DFT results

Task: estimate the r2SCAN result for Sc3HfPd4 in R-3m.
Answer: interband ε2 (0.5 eV) 74, interband ε2 (0.75 eV) 21, interband ε2 (1 eV) 16, interband ε2 (1.25 eV) 14, interband ε2 (1.5 eV) 8.1 and interband ε2 (2 eV) 5.8

Task: estimate the r2SCAN result for Pa2Ru6P in Fm-3m.
Answer: interband ε2 (0.5 eV) 73, interband ε2 (0.75 eV) 42, interband ε2 (1 eV) 34, interband ε2 (1.25 eV) 26, interband ε2 (1.5 eV) 23 and interband ε2 (2 eV) 22

Q: What does r2SCAN give for the ruthenium iridium gallium germanide RuIrGaGe in #216?
A: The interband ε2 (3 eV) is 16 and the interband ε2 (5 eV) is 8.7.

Q: What does r2SCAN give for intermetallic Y6MgIn in #123?
A: The interband ε2 (3 eV) is 8.1 and the interband ε2 (5 eV) is 6.2.

Task: estimate the r2SCAN result for the yttrium silicide Y4Si3 in #220.
Answer: interband ε2 (0.5 eV) 16, interband ε2 (0.75 eV) 22, interband ε2 (1 eV) 29, interband ε2 (1.25 eV) 36, interband ε2 (1.5 eV) 23 and interband ε2 (2 eV) 16

Task: estimate the r2SCAN result for Ca2Au3GaGe4 in P-4m2.
Answer: interband ε2 (0.5 eV) 63, interband ε2 (0.75 eV) 31, interband ε2 (1 eV) 22, interband ε2 (1.25 eV) 17, interband ε2 (1.5 eV) 16 and interband ε2 (2 eV) 21

Q: What does r2SCAN give for intermetallic CrMn2Zn in #225?
A: The interband ε2 (0.5 eV) is 42, the interband ε2 (0.75 eV) is 36, the interband ε2 (1 eV) is 31, the interband ε2 (1.25 eV) is 26, the interband ε2 (1.5 eV) is 15 and the interband ε2 (2 eV) is 6.4.

Q: What does r2SCAN give for intermetallic Sr3Au2Zn3 in #63?
A: The interband ε2 (0.5 eV) is 108, the interband ε2 (0.75 eV) is 53, the interband ε2 (1 eV) is 33, the interband ε2 (1.25 eV) is 23, the interband ε2 (1.5 eV) is 17 and the interband ε2 (2 eV) is 8.3.

Task: estimate the r2SCAN result for Sr2Pd4Sn3 in Cmce.
Answer: interband ε2 (0.5 eV) 83, interband ε2 (0.75 eV) 53, interband ε2 (1 eV) 35, interband ε2 (1.25 eV) 24, interband ε2 (1.5 eV) 20 and interband ε2 (2 eV) 10

Q: What does r2SCAN give for intermetallic ZrCu6Al6 in #71?
A: The interband ε2 (3 eV) is 17 and the interband ε2 (5 eV) is 8.4.

Task: estimate the r2SCAN result for intermetallic Ti5Fe4In in #123.
Answer: interband ε2 (0.5 eV) 54, interband ε2 (0.75 eV) 36, interband ε2 (1 eV) 29, interband ε2 (1.25 eV) 27, interband ε2 (1.5 eV) 25 and interband ε2 (2 eV) 20

Q: What does r2SCAN give for intermetallic PtZnSn in #62?
A: The interband ε2 (0.5 eV) is 90, the interband ε2 (0.75 eV) is 71, the interband ε2 (1 eV) is 37, the interband ε2 (1.25 eV) is 21, the interband ε2 (1.5 eV) is 15 and the interband ε2 (2 eV) is 7.2.

Q: What does r2SCAN give for the lanthanum rhodium arsenide LaRhAs2 in #63?
A: The interband ε2 (0.5 eV) is 56, the interband ε2 (0.75 eV) is 30, the interband ε2 (1 eV) is 24, the interband ε2 (1.25 eV) is 16, the interband ε2 (1.5 eV) is 14 and the interband ε2 (2 eV) is 16.

Q: What does r2SCAN give for intermetallic Sc5RuGa2 in #55?
A: The interband ε2 (3 eV) is 15 and the interband ε2 (5 eV) is 8.6.

Q: What does r2SCAN give for Ni2CuZn3 in P4/mmm?
A: The interband ε2 (0.5 eV) is 57, the interband ε2 (0.75 eV) is 36, the interband ε2 (1 eV) is 23, the interband ε2 (1.25 eV) is 18, the interband ε2 (1.5 eV) is 16 and the interband ε2 (2 eV) is 11.

Q: What does r²SCAN+rVV10 give for Y5Sb4Se in I4/mmm?
A: The interband ε2 (3 eV) is 9.8 and the interband ε2 (5 eV) is 10.

Q: What does r2SCAN give for PdPtGa in Pnma?
A: The interband ε2 (0.5 eV) is 57, the interband ε2 (0.75 eV) is 46, the interband ε2 (1 eV) is 31, the interband ε2 (1.25 eV) is 27, the interband ε2 (1.5 eV) is 33 and the interband ε2 (2 eV) is 20.

Q: What does r2SCAN give for Ti2NiIr9 in P4/mmm?
A: The interband ε2 (3 eV) is 28 and the interband ε2 (5 eV) is 8.0.

Q: What does r2SCAN give for intermetallic Ti5Nb2Mo2 in #12?
A: The interband ε2 (0.5 eV) is 134, the interband ε2 (0.75 eV) is 73, the interband ε2 (1 eV) is 48, the interband ε2 (1.25 eV) is 35, the interband ε2 (1.5 eV) is 31 and the interband ε2 (2 eV) is 22.

Q: What does r2SCAN give for the iron nickel phosphide FeNiP in #129?
A: The interband ε2 (0.5 eV) is 30, the interband ε2 (0.75 eV) is 27, the interband ε2 (1 eV) is 32, the interband ε2 (1.25 eV) is 47, the interband ε2 (1.5 eV) is 40 and the interband ε2 (2 eV) is 22.

Q: What does r2SCAN give for intermetallic Pd8ZnBi2 in #12?
A: The interband ε2 (3 eV) is 12 and the interband ε2 (5 eV) is 6.1.

Task: estimate the r2SCAN result for intermetallic Sr2Au15In2 in #166.
Answer: interband ε2 (0.5 eV) 119, interband ε2 (0.75 eV) 60, interband ε2 (1 eV) 38, interband ε2 (1.25 eV) 24, interband ε2 (1.5 eV) 17 and interband ε2 (2 eV) 10

Task: estimate the r2SCAN result for CuIn3 in Pnma.
Answer: interband ε2 (0.5 eV) 201, interband ε2 (0.75 eV) 124, interband ε2 (1 eV) 87, interband ε2 (1.25 eV) 57, interband ε2 (1.5 eV) 40 and interband ε2 (2 eV) 18

Q: What does r2SCAN give for intermetallic Ag9ZnAl2 in #123?
A: The interband ε2 (0.5 eV) is 98, the interband ε2 (0.75 eV) is 28, the interband ε2 (1 eV) is 11, the interband ε2 (1.25 eV) is 5.9, the interband ε2 (1.5 eV) is 5.0 and the interband ε2 (2 eV) is 9.6.